Simulation summary

- tetragonal K₂PtH₄ (P4₂/mnm): r²SCAN elastic stiffness constant C11 31.3 GPa, elastic stiffness constant C12 12.8 GPa, elastic stiffness constant C13 11.4 GPa, elastic stiffness constant C33 27.4 GPa, elastic stiffness constant C44 8.0 GPa, elastic stiffness constant C66 10.1 GPa
- CaLaCuFeO6 (Pc): r2SCAN+U elastic stiffness constant C46 0.8 GPa
- tetragonal BaMgInGa₂ (I4̄m2): r²SCAN elastic stiffness constant C11 88.8 GPa, elastic stiffness constant C12 22.7 GPa, elastic stiffness constant C13 26.7 GPa, elastic stiffness constant C33 82.2 GPa, elastic stiffness constant C44 46.5 GPa, elastic stiffness constant C66 34.4 GPa
- triclinic C₂₀H₂₅NO₅ (P1): r2SCAN+rVV10 elastic stiffness constant C24 2.8 GPa, elastic stiffness constant C25 -0.9 GPa, elastic stiffness constant C26 -1.4 GPa, elastic stiffness constant C34 3.0 GPa, elastic stiffness constant C35 -0.4 GPa, elastic stiffness constant C36 -0.6 GPa
- triclinic Mg₂VWO₆ (P1): r2SCAN+U elastic stiffness constant C24 3.6 GPa, elastic stiffness constant C25 -3.8 GPa, elastic stiffness constant C26 0.8 GPa, elastic stiffness constant C34 6.0 GPa, elastic stiffness constant C35 0.4 GPa, elastic stiffness constant C36 -0.1 GPa
- orthorhombic MgPdAl₂ (Cmcm): r²SCAN elastic stiffness constant C44 34.8 GPa, elastic stiffness constant C55 60.3 GPa, elastic stiffness constant C66 49.7 GPa
- In(TeO3)Br (P21/c): r2SCAN+rVV10 elastic stiffness constant C44 40.0 GPa, elastic stiffness constant C55 20.5 GPa, elastic stiffness constant C66 14.4 GPa, elastic stiffness constant C15 2.1 GPa, elastic stiffness constant C25 -2.9 GPa, elastic stiffness constant C35 -17.3 GPa
- ZnMoF5 (P21/c): r2SCAN+U elastic stiffness constant C46 -1.8 GPa
- orthorhombic V₆Mo₅Pt (Immm): r²SCAN elastic stiffness constant C44 75.1 GPa, elastic stiffness constant C55 146 GPa, elastic stiffness constant C66 81.9 GPa
- tetragonal Pd₂AuO₄ (I4₁/a): r²SCAN elastic stiffness constant C16 8.0 GPa
- orthorhombic HfNiRhPt (Pmmm): r²SCAN elastic stiffness constant C11 352 GPa, elastic stiffness constant C12 177 GPa, elastic stiffness constant C13 177 GPa, elastic stiffness constant C22 329 GPa, elastic stiffness constant C23 156 GPa, elastic stiffness constant C33 343 GPa
- trigonal HfMnSb₂ (P3̄m1): r²SCAN elastic stiffness constant C11 105 GPa, elastic stiffness constant C12 42.4 GPa, elastic stiffness constant C13 49.5 GPa, elastic stiffness constant C33 116 GPa, elastic stiffness constant C44 66.9 GPa, elastic stiffness constant C14 -3.5 GPa
- Al3Si2O7(OH)3 (P-1): r²SCAN elastic stiffness constant C45 -3.5 GPa, elastic stiffness constant C46 2.0 GPa, elastic stiffness constant C56 -6.9 GPa
- triclinic Pr₂Mo₄O₁₅ (P1̄): r²SCAN elastic stiffness constant C45 0.2 GPa, elastic stiffness constant C46 0.5 GPa, elastic stiffness constant C56 5.3 GPa
- monoclinic RbAsSe₂ (C2/c): r2SCAN+rVV10 elastic stiffness constant C46 0.1 GPa
- CrPTe (P213): r²SCAN elastic stiffness constant C11 181 GPa, elastic stiffness constant C12 34.5 GPa, elastic stiffness constant C44 54.2 GPa